First-principles data

When Li$_4$As$_2$O$_7$ (space group P$\bar{1}$) is calculated with DFT (r2SCAN), the hull distance is 8 meV atom⁻¹, the cohesion energy is 4.39 eV per atom and the ρ is 3.19 g/cm3.

When MgZn$_6$Mn$_{12}$O$_{24}$ (space group P1) is calculated with r²SCAN+U, the hull distance is 77 meV atom⁻¹ and the ρ is 5.20 g/cm3.

When ordered LiZrPtGa$_{0.5}$Al$_{0.5}$ (space group P$\bar{4}$m2) is calculated with DFT (r2SCAN), the hull distance is 0.0 meV atom⁻¹, the cohesion energy is 4.99 eV per atom, the ρ is 8.98 g/cm3 and the ΔE$_f$ with SOC is -0.944 eV per atom.

We ran r²SCAN+U+rVV10 on InCrF$_3$ (space group C2/m) and found that its hull distance is 174 meV atom⁻¹ and its ρ is 4.85 g/cm3.

We ran r²SCAN+rVV10 on C24H16F4N2O4 (space group P-1) and found that its hull distance is 288 meV atom⁻¹, its cohesion energy is 5.26 eV per atom and its ρ is 1.65 g/cm3.

We ran r²SCAN+rVV10 on Au2SeCl2 (space group P-1) and found that its hull distance is 0.0 meV atom⁻¹, its cohesion energy is 2.92 eV per atom, its ρ is 7.79 g/cm3 and its ΔE$_f$ with SOC is -0.326 eV per atom.

We ran r²SCAN+U on Sr$_2$FeTiO$_6$ (space group P4/mmm) and found that its hull distance is 10 meV atom⁻¹ and its ρ is 5.32 g/cm3.

When Na2MnSc2S6 (space group C2/m) is calculated with DFT (r2SCAN), the hull distance is 56 meV atom⁻¹, the cohesion energy is 4.46 eV per atom and the ρ is 2.78 g/cm3.

When Ca$_2$GeP$_2$ (space group P2$_1$/c) is calculated with DFT (r2SCAN), the hull distance is 60 meV atom⁻¹, the cohesion energy is 3.93 eV per atom and the ρ is 3.14 g/cm3.

When Na$_2$Hg$_2$IrO$_6$ (space group C2/m) is calculated with DFT (r2SCAN), the hull distance is 26 meV atom⁻¹, the cohesion energy is 3.41 eV per atom, the ρ is 7.26 g/cm3 and the ΔE$_f$ with SOC is -0.943 eV per atom.

We ran DFT (r2SCAN) on CsScO2 (space group I-42d) and found that its hull distance is 0.0 meV atom⁻¹, its cohesion energy is 5.51 eV per atom and its ρ is 4.21 g/cm3.

When SrH$_2$ (space group P6$_3$/mmc) is calculated with DFT (r2SCAN), the hull distance is 45 meV atom⁻¹, the cohesion energy is 2.77 eV per atom and the ρ is 3.58 g/cm3. Experiment gives SrH2 (Pnma) a cohesive energy of 2.69 eV per atom. Experiment gives SrH2 (distorted PbCl2 type, Pnma) a density of 3.27 g/cm³.

We ran r²SCAN+U on Ba2AlUO6 (space group Fm-3m) and found that its hull distance is 0.0 meV atom⁻¹ and its ρ is 7.56 g/cm3.

We ran r²SCAN+rVV10 on RbLuBeSe$_3$ (space group Cmcm) and found that its hull distance is 19 meV atom⁻¹, its cohesion energy is 4.51 eV per atom and its ρ is 5.38 g/cm3.

We ran r²SCAN+rVV10 on Na3NpSb3Se8 (space group R-3m) and found that its hull distance is 36 meV atom⁻¹, its cohesion energy is 3.45 eV per atom and its ρ is 5.33 g/cm3.

We ran r²SCAN+rVV10 on C$_{14}$H$_{14}$N$_2$Na$_2$O$_5$ (space group Pc) and found that its hull distance is 117 meV atom⁻¹, its cohesion energy is 4.99 eV per atom and its ρ is 1.68 g/cm3.

We ran DFT (r2SCAN) on BiSc$_3$S$_6$ (space group P2$_1$/m) and found that its hull distance is 47 meV atom⁻¹, its cohesion energy is 4.92 eV per atom, its ρ is 4.24 g/cm3 and its ΔE$_f$ with SOC is -1.672 eV per atom.

When HfTiSi2O8 (space group I-4m2) is calculated with DFT (r2SCAN), the hull distance is 79 meV atom⁻¹, the cohesion energy is 6.83 eV per atom, the ρ is 5.54 g/cm3 and the ΔE$_f$ with SOC is -3.232 eV per atom.

When PbCd$_2$MnCl$_8$ (space group P2/m) is calculated with r²SCAN+U+rVV10, the hull distance is 44 meV atom⁻¹, the ρ is 4.19 g/cm3 and the ΔE$_f$ with SOC is -1.361 eV per atom.

When MgGa$_4$O$_7$ (space group C2/c) is calculated with DFT (r2SCAN), the hull distance is 41 meV atom⁻¹, the cohesion energy is 4.97 eV per atom and the ρ is 4.68 g/cm3.

When Mg$_3$MoN$_3$ (space group Cmcm) is calculated with DFT (r2SCAN), the hull distance is 217 meV atom⁻¹, the cohesion energy is 4.32 eV per atom and the ρ is 4.19 g/cm3.

When C-type GaP$_3$O$_9$ is calculated with DFT (r2SCAN), the hull distance is 0.0 meV atom⁻¹, the cohesion energy is 5.25 eV per atom and the ρ is 3.31 g/cm3.

When Na$_2$Ti(PO$_4$)$_2$ (space group P$\bar{3}$) is calculated with DFT (r2SCAN), the hull distance is 16 meV atom⁻¹, the cohesion energy is 5.44 eV per atom and the ρ is 2.78 g/cm3.

When InSe (space group Pnnm) is calculated with r²SCAN+rVV10, the hull distance is 16 meV atom⁻¹, the cohesion energy is 3.31 eV per atom and the ρ is 6.12 g/cm3. In the lab, InSe (phase not stated) shows a density of 5.55 g/cm³.

When BaCaMgAsP (space group Cmc21) is calculated with r²SCAN+rVV10, the hull distance is 4 meV atom⁻¹, the cohesion energy is 3.87 eV per atom and the ρ is 3.76 g/cm3.

We ran DFT (r2SCAN) on KTm2Cu3Se5 (space group Cmcm) (remark: 4f levels left out) and found that its hull distance is 6 meV atom⁻¹ and its ρ is 6.57 g/cm3.

We ran r²SCAN+rVV10 on BaAl2Cl8 (space group P2/c) and found that its hull distance is 0.0 meV atom⁻¹, its cohesion energy is 4.02 eV per atom and its ρ is 2.43 g/cm3.

We ran DFT (r2SCAN) on Ba3CaPa2O9 (space group P-3m1) and found that its hull distance is 3 meV atom⁻¹, its cohesion energy is 6.63 eV per atom, its ρ is 6.80 g/cm3 and its ΔE$_f$ with SOC is -3.541 eV per atom.

We ran r²SCAN+rVV10 on C$_{22}$H$_{14}$Br$_2$O$_2$ (space group P$\bar{1}$) and found that its hull distance is 224 meV atom⁻¹, its cohesion energy is 5.32 eV per atom and its ρ is 1.89 g/cm3.

We ran r²SCAN+rVV10 on BaMgSnTe3 (space group P21/m) and found that its hull distance is 62 meV atom⁻¹, its cohesion energy is 3.59 eV per atom, its ρ is 4.99 g/cm3 and its ΔE$_f$ with SOC is -1.073 eV per atom.

When TlCeBr$_4$ (space group C2/c) is calculated with r²SCAN+U, the hull distance is 49 meV atom⁻¹ and the ρ is 4.81 g/cm3.

When CsZn2InCl6 (space group C2/c) is calculated with r²SCAN+rVV10, the hull distance is 36 meV atom⁻¹, the cohesion energy is 2.99 eV per atom and the ρ is 3.44 g/cm3.